Computed values

* orthorhombic K-Au-Tl compound K3Au5Tl [Imma]: DFT-PBE formation enthalpy -0.30 eV per atom
* cubic NiGeSe [F-43m], wavelength: 633, thickness: 10: DFT-PBEsol smallest eigenvalue of the plasma frequency tensor 2.00 eV, R at 633 nm 55 %, localized surface plasmon resonance quality factor −ε1/ε2 at 633 nm 0.00, CIE 1976 lightness (L*) 78, CIE a* 3, CIE 1976 colour parameter b* -7